First-principles data

Q: What does r2SCAN give for Zr15WO9N16 (R3)?
A: The unit-cell volume (hexagonal axes) is 1565 Å³, the number of atoms in the cell is 123 and the volume per atom is 12.72 Å³.

Task: estimate the HSE06 result for Sr2La2O5 (#64).
Answer: cell volume (Z = 4) 571.3 Å³ and volume per atom 15.87 Å³